{"formula": "Lu₂AsO₂", "sg": "I4/mmm", "xc": "SOGGA", "formation enthalpy [eV atom⁻¹]": -2.64}
{"formula": "chalcopyrite BeSnP₂", "xc": "HSE06", "calculated smallest direct gap [eV]": 1.74, "calculated band gap including spin-orbit coupling [eV]": 1.60, "mass per unit volume [g cm⁻³]": 4.00, "decomposition energy (negative if stable) [meV atom⁻¹]": 14}
{"formula": "YZrSb", "sg": "I4/mmm", "xc": "r2SCAN+rVV10", "average Bader volume per Y atom [Å³]": 17.9, "average Bader volume per Zr atom [Å³]": 20.4, "average Bader volume per Sb atom [Å³]": 37.1}
{"formula": "rock-salt magnesium selenide", "sg": "Fm3̄m", "case": "N-on-Se substitution, under the most favorable growth conditions for the defect", "xc": "r2SCAN with HSE06 band edges", "remark": "further charges may be stable", "formation energy ΔE_f with the Fermi level at the center of the bandgap [eV]": 1.56}
{"formula": "KNa₂As", "sg": "R3m", "xc": "PBEsol", "wavenumber of the lowest-lying optical phonon at the Brillouin zone centre (negative if imaginary) [cm^-1]": 72.30}
{"formula": "Sr₂Ca₂Cd₂P₂BiSb", "sg": "Cm", "xc": "optB88-vdW", "V/N [Å³ per atom]": 29.4}
{"formula": "Si₁₋ₓGeₓ (x = 0.125)/Si₁₋ₓSnₓ (x = 0.09375) heterojunction on a (110) Si₀.₇₅Ge₀.₂₅ substrate", "xc": "HSE06 + spin-orbit coupling", "valence band offset (Si₀.₈₇₅Ge₀.₁₂₅ relative to Si₀.₉₀₆₂₅Sn₀.₀₉₃₇₅) [eV]": -0.224, "calculated band gap E_g of Si₀.₈₇₅Ge₀.₁₂₅ [eV]": 1.05}
{"formula": "Co₂AgSn₄", "sg": "R3̄m", "xc": "LDA", "V/N [Å³ per atom]": 18.6}
{"formula": "In₃S₄", "sg": "R3̄m", "case": "(0001) facet", "xc": "r2SCAN+rVV10", "electron work function [eV]": 5.31}
{"formula": "Nb₂WTe₆", "sg": "C2/m", "xc": "r2SCAN+rVV10", "formation enthalpy [eV atom⁻¹]": -0.36}
{"formula": "In₄Al₂NP₅", "sg": "Pm", "xc": "GFN1-xTB (tight binding)", "V/N [Å³ per atom]": 23.0}
{"formula": "La₆Ag₂Au", "sg": "P3̄m1", "xc": "r2SCAN", "plasma energy ħω_p [eV]": 3.16, "Fermi velocity v_F (rms) [×10⁵ m/s]": 3.49, "ρ·λ [×10⁻¹⁶ Ω m²]": 18.4, "minimum plasma frequency [eV]": 3.02, "maximum plasma frequency [eV]": 3.23, "resistivity × MFP along the best axis [×10⁻¹⁶ Ω m²]": 17.2}
{"formula": "amorphous Zr0.8Zn0.2O1.8 on GaN", "xc": "r2SCAN with hybrid band edges", "remark": "a learned potential made the glass", "valence band offset (GaN relative to Zr₀.₈Zn₀.₂O₁.₈) [eV]": 0.769}
{"formula": "Fe6Ge2P", "sg": "P-62m", "case": "(10-10) surface, 16.4 Å film", "xc": "PBEsol", "electron work function [eV]": 4.72}
{"formula": "MgBeSi2As4", "sg": "I-4", "xc": "r2SCAN + spin-orbit coupling", "undoped Seebeck coefficient at 900 K in the density-of-states scattering model [μV K⁻¹]": -493}
{"formula": "Rb₂NaAlAs₂", "sg": "Ibam", "xc": "r2SCAN+rVV10", "V/N [Å³ per atom]": 28.4}